Ba2PdZn3Sn4 in P-4m2 by r²SCAN → DOS at the Fermi level 0.41 per eV per atom
Co13Rh3 in P-6m2 by r²SCAN+SOC → magnetization due to electron spin 1.72 T
Ti6Ta2Mo in P-3 by r²SCAN (remark: metallic, and in good metals electrons carry most of the heat) → B/G 2.97, speed of longitudinal sound waves 5.08 km/s, S-wave velocity VS 2.45 km/s, mean acoustic wave velocity 2.76 km/s, θ_Debye 318 K, minimal lattice thermal conductivity (k_min) 0.84 W/(m K)
Sb2AsS2 in C2/m, Zn substituting for Sb (3-fold site), 1 in 12 by vdW-DF-cx (remark: doubtful: it includes the strain energy of another functional's geometry) → ΔE_sub 0.85 eV
Ce3B2N4 in Immm by r²SCAN → Re εr at 633 nm wavelength 7.0, imaginary part of the dielectric constant at a wavelength of 633 nm 8.0
Fm-3m Co(110) on F-43m YNiSb(110) by r²SCAN+rVV10 → smallest cross-interface atomic separation 2.44 angstrom, interfacial dipole shift 0.98 eV
uranyl chloride in Pnma by r²SCAN → distance between the nearest uranium and oxygen atoms 1.74 angstrom, distance between the nearest uranium and chlorine atoms 2.74 angstrom
NiCu2Zn in P4/mmm by r²SCAN → absorption cross section per particle volume (C_abs/V) for a small sphere immersed in water, 400 to 700 nm 16 μm²/μm³, absorption cross section per particle volume (C_abs/V) for a small sphere immersed in water, 700 to 1350 nm 4.5 μm²/μm³